Computed values

Crystal & Space group & Theory & Calculated band gap [eV] \\
\hline
Li2CN2 & I4/mmm & r2SCAN+D4 & 4.1 \\
Sc4SiTe2 & I4/mcm & PBE & 0.0 \\